Simulation summary

Calculations on rubidium bismuth sulfide (RbBi3S5) (Pnma) with r2SCAN+rVV10 yield a formation energy from the elements of -0.7 eV atom⁻¹.
Calculations on WMoS3Te (P3m1) with DFT-PBEsol (remark: doubtful: it includes the strain energy of another functional's geometry) yield a formation energy from the elements of -0.7 eV atom⁻¹.
With vdW-DF2, we obtain for CdSSeZn (Cm) a formation energy from the elements of -0.8 eV atom⁻¹.
Calculations on Li3Cr2(PO4)2F2 (P-1) with r2SCAN+U yield a formation energy from the elements of -2.6 eV atom⁻¹.
With DFT (r2SCAN), we obtain for scandium arsenide (Sc5As3) (P63/mcm) a formation energy from the elements of -1.2 eV atom⁻¹.
With DFT (r2SCAN), we obtain for zinc scandium gallium oxide (Zn3ScGaO6) (R3m) a formation energy from the elements of -2.2 eV atom⁻¹.
Calculations on calcium yttrium antimonide (CaY4Sb5) (Immm) with r2SCAN+rVV10 yield a formation energy from the elements of -1.3 eV atom⁻¹.
Calculations on Mg4CuGa (I422) with optB86b-vdW yield a formation energy from the elements of -0.1 eV atom⁻¹.
Calculations on the Ca-Ir-Ga-Al compound Ca2Ir2GaAl (C2/c) with DFT-PBEsol yield a formation energy from the elements of -0.6 eV atom⁻¹.
Calculations on tantalum tungsten vanadium sulfide (Ta2WVS8) (P3m1) with SevenNet-0 (machine-learned potential) (remark: doubtful: it includes the strain energy of another functional's geometry) yield a formation energy from the elements of -0.9 eV atom⁻¹.
With DFT (r2SCAN), we obtain for B4Ca2NNi4O (Cmmm) a formation energy from the elements of -0.9 eV atom⁻¹.
With DFT (r2SCAN), we obtain for strontium niobium oxide (SrNbO2) (I4/mmm) a formation energy from the elements of -2.5 eV atom⁻¹.